crystal	symmetry	method	result	expt.
Cs2AgZn(SCN)5	Pmn2_1	DFT-r2SCAN	energy above hull 169 meV/atom; cohesive energy 4.56 eV/atom; density 2.80 g/cm³	-
AgBiTe2	Pnma	r2SCAN+rVV10	energy above hull 62 meV/atom; cohesive energy 2.82 eV/atom; density 7.37 g/cm³; formation energy with spin-orbit coupling -0.082 eV/atom	AgBiTe2 (room-temperature phase, hexagonal): density 8.3 g/cm³ (298 K, not thermodynamically stable, X-ray)